Calculated properties

Compound	Space group	System	Theory	Remark	Result
monoclinic Bi2 Pt1 Rh1	Pm	-	r2SCAN meta-GGA	-	average QTAIM atomic volume of Rh 18.7 Å^3; average QTAIM atomic volume of Pt 21.5 Å^3; average QTAIM atomic volume of Bi 22.1 Å^3
pyrite-type SnO2	Pa-3	vanadium-for-Sn substitution	r2SCAN with HSE06 band edges	further charges may be stable	zero-phonon line for hole capture in charge state 0 1.64 eV; structural relaxation energy after a defect of charge 0 captures a hole 0.57 eV; average vibrational quantum for hole capture by a center of charge 0 69 meV; lower bound on the HR factor for hole capture at charge 0 8.2; emission maximum assuming radiative hole capture by a center of charge 0 1.07 eV
tetragonal Co3 Fe1 Ga2	P4/mmm	-	r2SCAN meta-GGA	-	Drude plasma frequency 4.60 eV; rms electron group velocity at E_F 5.29 ×10⁵ m/s; ρ·λ 13.4 ×10⁻¹⁶ Ω m²; ω_p,min 3.44 eV; ħω_p (max) 5.08 eV; resistivity × MFP along the best axis 11.3 ×10⁻¹⁶ Ω m²
monoclinic As1 Bi1 Ga2 O6	C2/c	holes in the valence band	HSE06 + SOC	-	thermoelectric power (TEP) at 900 K with doping of 1e+18 per cubic centimetre 810 μV K⁻¹; thermoelectric power (TEP) at 900 K with doping of 1e+19 per cubic centimetre 612 μV K⁻¹; thermoelectric power (TEP) at 900 K with doping of 1e+20 per cubic centimetre 414 μV K⁻¹; thermoelectric power (TEP) at 900 K with doping of 1e+21 per cubic centimetre 217 μV K⁻¹
monoclinic Sc1 Te5	Cm	-	r2SCAN+rVV10	-	ε_2 at 0.5 eV excluding the intraband (Drude) term 8.0; ε_2 at 0.75 eV excluding the intraband (Drude) term 11; ε_2 at 1 eV excluding the intraband (Drude) term 9.7; ε_2 at 1.25 eV excluding the intraband (Drude) term 10; ε_2 at 1.5 eV excluding the intraband (Drude) term 13; ε_2 at 2 eV excluding the intraband (Drude) term 19
orthorhombic Al2 Ca2 O5	Fmmm	holes in the valence band	HSE06 + SOC	-	max. power factor/τ (T = 300 K) 8.0 ×10¹⁰ W/(m K² s); max. power factor/τ (T = 600 K) 15 ×10¹⁰ W/(m K² s); max. power factor/τ (T = 900 K) 22 ×10¹⁰ W/(m K² s)
orthorhombic Pt1 Y2 Zn5	Cmcm	-	r2SCAN meta-GGA	-	Y 4d contribution to N(E_F) in states per eV per Y atom 0.75; Pt 5d contribution to N(E_F) in states per eV per Pt atom 0.15; Zn 3d contribution to N(E_F) in states per eV per Zn atom 0.008
Cu2HgGeTeS3	Cm	-	r2SCAN meta-GGA	-	lattice contribution to the thermal conductivity at 300 K, maximized over direction (Boltzmann equation, r2SCAN functional) 1.45 W m-1 K-1
Pb(OH)Cl	C2/m	C on O's site, in the growth that favours it most	r2SCAN+rVV10 with HSE06 band edges	-	E_form at the VBM (q = +4) 0.00 eV; E_form at the VBM (q = +3) 1.05 eV; E_form at the VBM (q = +2) 2.12 eV; E_form at the VBM (q = +1) 3.58 eV; E_form at the VBM (q = 0) 5.71 eV; E_form at the VBM (q = -1) 7.92 eV
monoclinic Ge3 Se4	C2/m	-	r2SCAN meta-GGA	-	worst-axis resistivity scaling figure of merit ρ_0 × λ 28.3 ×10⁻¹⁶ Ω m²
trigonal Bi1 Pd2 Te3	P-3m1	I-for-Te substitution, 1 in 18	r2SCAN meta-GGA	-	substitution energy E_sub 0.24 eV
rhombohedral Dy3 N8 Tb5	R-3m	-	r2SCAN meta-GGA	-	density-of-states mass of conduction electrons 0.52 m0; effective density of states for electrons at T = 300 K 9.5e+18 per cm³; energy of the next conduction band above the lowest one 0.00 eV; hole eff. mass 0.46 m0; hole DOS effective mass 1.2 m0; valence band effective density of states N_v at 300 K 3.2e+19 per cm³
orthorhombic Au2 Pd1 Zn4	Cmmm	-	r2SCAN meta-GGA	-	calculated energy gap including spin-orbit interaction 0.00 eV
monoclinic Ca1 F2 N2	C2/m	-	r2SCAN+rVV10 shifted to the HSE06 gap	-	real part of the refractive index at 589 nm with the electric field 38° off the a axis 1.37; real part of the refractive index for E ∥ b at 589 nm 1.38; refractive index at 589 nm at 47° to the c axis 1.48
tetragonal Ca1 Cu1 La2	P4mm	-	r2SCAN meta-GGA	-	calculated band gap E_g 0.00 eV
tetragonal Cr2 Mo1 Rh5	I4/mmm	-	r2SCAN meta-GGA	-	zz component of the Mo electric-field-gradient tensor in its principal axis system -0.80 ×10²¹ V/m²; EFG asymmetry parameter η at the Mo site 0.00; unsigned quadrupole coupling constant (QCC) of Mo 0.425 MHz; highest ν_NQR(Mo) 0.127 MHz; zz component of the Cr electric-field-gradient tensor in its principal axis system 0.67 ×10²¹ V/m²; EFG asymmetry parameter η at the Cr site 0.10
trigonal Eu2 H6 Zn1	P-3m1	-	DFT (PBEsol)	-	density of states N(E) averaged over approximately E_F ± 0.2 eV 0.095 states/eV per atom; spin polarization ratio near the Fermi energy 82.90 %; Voigt–Reuss–Hill shear modulus 47.75 GPa; Hill-averaged Young's modulus 114.7 GPa; C11 132.5 GPa; C12 27.45 GPa
monoclinic As2 N2 Np1 Pu2	C2/m	-	r2SCAN meta-GGA	-	E_form -1.43 eV atom⁻¹
Pd2SnP	Pnma	-	r2SCAN meta-GGA	-	reflectance at a wavelength of 450 nm 57 %; reflectance at a wavelength of 550 nm 61 %; reflectance at a wavelength of 633 nm 63 %; reflectance at a wavelength of 650 nm 63 %
tetragonal Cd1 O4 Rb2 Zr1	I-4	-	DFT (PBEsol)	-	average high-frequency dielectric constant 3.339; polarization-averaged long-wavelength refractive index 1.827; optical anisotropy Δn (n_e − n_o) -0.041
NaLuP2S6	P-1	-	r2SCAN meta-GGA	-	avg. Bader charge (Na) 0.89 e; avg. Bader charge (Lu) 2.02 e; avg. Bader charge (P) 1.37 e; avg. Bader charge (S) -0.94 e
Cu2ZnGeSe2S2	Pmn21	-	r2SCAN meta-GGA	-	Fröhlich coupling constant α for electrons 0.178; polaronic binding energy of a conduction electron 5.6 meV; m*_pol (electron) 0.14 m0; Fröhlich α (holes) 0.378; binding energy E_pol of a hole polaron 12 meV; mean energy of the longitudinal polar phonons 31 meV
orthorhombic ordered BaTe0.5Se1.5	Immm	-	r2SCAN+rVV10	-	Ba 5d contribution to N(E_F) in states per eV per Ba atom 0.013; Te 5s contribution to N(E_F) in states per eV per Te atom 0.019; Te 5p contribution to N(E_F) in states per eV per Te atom 0.49; Se 4p contribution to N(E_F) in states per eV per Se atom 0.10
tetragonal B2 Be1 Cr2	P4/mbm	-	r2SCAN meta-GGA	-	magnetization M 0.40 μB per atom
orthorhombic B2 Cs2 Li1 Nd1 O6	Pbcm	at 300 K	r2SCAN meta-GGA	-	phononic part of the thermal conductivity 1.0 W m-1 K-1; κ_L (isotopically pure) 1.0 W m-1 K-1; lattice thermal conductivity including grain-boundary scattering (100 nm grains) 0.87 W m-1 K-1; thermal diffusivity α (lattice only) 0.54 mm²/s; isochoric heat capacity Cv 1.89 MJ/(m³ K)
LaPtAs	P63/mmc	Zn substituting for As, 1 in 12	PET-OMat-S (machine-learned potential)	-	substitution energy E_sub 1.57 eV
tetragonal Au1 Mg1 Zr2	P4mm	-	r2SCAN meta-GGA	-	ε_2 at 3 eV excluding the intraband (Drude) term 13; ε_2 at 5 eV excluding the intraband (Drude) term 6.6
monoclinic As1 Eu1 Li1 S3	P21/c	-	r2SCAN meta-GGA	-	zz component of the Li electric-field-gradient tensor in its principal axis system -0.13 ×10²¹ V/m²; EFG asymmetry parameter η at the Li site 0.94; unsigned quadrupole coupling constant (QCC) of Li 0.129 MHz; highest ν_NQR(Li) 0.073 MHz; zz component of the Eu electric-field-gradient tensor in its principal axis system 2.83 ×10²¹ V/m²; EFG asymmetry parameter η at the Eu site 0.30
TlCuSe2	I-42d	-	RPBE	-	calculated band gap E_g 0.00 eV
hexagonal Ga1 Sc6 Sn2	P-62m	-	r2SCAN meta-GGA	-	elastic stiffness constant C11 141 GPa; elastic stiffness constant C12 42.1 GPa; elastic stiffness constant C13 50.5 GPa; elastic stiffness constant C33 100 GPa; elastic stiffness constant C44 51.9 GPa
orthorhombic Al2 Se2 Sr1 Te2	Cccm	-	r2SCAN+rVV10	-	average QTAIM atomic volume of Sr 21.1 Å^3; average QTAIM atomic volume of Al 6.9 Å^3; average QTAIM atomic volume of Te 46.3 Å^3; average QTAIM atomic volume of Se 40.1 Å^3
monoclinic Se3 Te2	Cc	+1.2% biaxial strain in the (001) plane	rev-vdW-DF2	-	cell parameter a 8.849 angstrom; length of lattice vector b 13.87 angstrom; length of lattice vector c 6.522 angstrom; mass density 4.620 g/cm³; mean nearest-neighbor separation 2.523 angstrom; shortest Se–X distance (X in the first shell) 2.455 angstrom